## Ba3Li2Zn (space group P4/mmm, no. 123)
r²SCAN+D4 results
unit cell volume (Z = 1): 238.6 Å³

## Cs2PbSnBr6 (space group Fm-3m)
DFT-PBEsol results
cell volume: 1573 Å³
number of atoms in the cell: 40

## CrB-type nickel monoboride
DFT (LDA) results
unit cell volume: 61.04 Å³
number of formula units Z: 4
volume per atom: 7.630 Å³

## NdGeSi (space group Cmcm)
DFT-PBEsol results
unit-cell volume: 259.2 Å³
number of atoms in the cell: 12
volume per atom: 21.60 Å³

## KPbCl3 (space group Pm-3m, no. 221)
LAK results
volume of the conventional unit cell: 184.7 Å³
number of formula units Z: 1
volume per atom: 36.95 Å³

## Hf3B4 (space group Immm, no. 71)
DFT-PBEsol results
cell volume: 159.6 Å³
number of formula units Z: 2

## Hf2FeSi (space group I-4m2, no. 119)
DFT-r2SCAN results
remark: doubtful: the cells may be in different spin or electronic states, so their differences needn't come from the stated change
volume of the unit cell (16 atoms): 264.5 Å³

## Zn2Sn2SbP3 (space group P2221, no. 17)
DFT-r2SCAN results
volume of the conventional unit cell (16 atoms): 394.4 Å³

## rhodium monoarsenide (space group Pnma, no. 62)
DFT-PBEsol results
unit cell volume: 122.5 Å³
number of atoms in the cell: 8

## Cr3Sn4Sb3O20 (space group Cmm2)
DFT-r2SCAN results
volume of the conventional unit cell: 678.0 Å³
number of formula units Z: 2

## WGe2 (space group Fddd)
MS2 results
volume of the conventional unit cell (24 atoms): 356.7 Å³

## MgZnTe2 (space group I-42d, no. 122)
DFT-r2SCAN results
conventional cell volume: 499.8 Å³
number of formula units Z: 4
volume per atom: 31.24 Å³